Simulation summary

compound & symmetry & method & remark & result \\
\hline
Ti4CO & P2/m & r2SCAN & - & volume of the unit cell (Z = 1) 75.47 Å³; volume per atom 12.58 Å³ \\
Zr3Fe2Cu & P4/mmm & LDA & - & cell volume (Z = 1) 91.74 Å³ \\
AgCu4PdSn2 & Pmm2, No. 25 & PBEsol & - & unit cell volume 119.1 Å³; number of atoms in the cell 8 \\
SrCu4O3 & Pbcn, No. 60 & r2SCAN & - & volume of the unit cell 892.2 Å³; number of atoms in the cell 64; volume per atom 13.94 Å³ \\
Cs3In2I5 & C2/m, No. 12 & r2SCAN & - & unit cell volume (20 atoms) 1035 Å³; volume per atom 51.74 Å³ \\
chalcopyrite CdSnAs2 & I-42d, No. 122 & LDA & - & unit cell volume (Z = 4) 434.5 Å³ \\
Ni4Rh5 & I4/mmm & r2SCAN & - & volume of the conventional unit cell (18 atoms) 227.2 Å³; volume per atom 12.62 Å³ \\
fcc Ca & - & SCAN & - & volume of the unit cell 169.9 Å³; number of atoms in the cell 4 \\
C19H14F6N2 & P-1, No. 2 & r²SCAN+D3(BJ) & doubtful: the cell isn't fully relaxed & conventional cell volume (82 atoms) 821.7 Å³; volume per atom 10.02 Å³ \\
SnGe2C3 & Imm2, No. 44 & PET-MAD-S 1.6 (machine-learned potential) & - & cell volume V (12 atoms) 158.9 Å³ \\
Sc3InGaN5 & R3m, No. 160 & LDA & - & unit-cell volume (hexagonal axes) 323.5 Å³; number of atoms in the cell 30 \\
Cu3SbSe4 & I-42m & PBEsol & - & conventional cell volume (Z = 2) 354.1 Å³ \\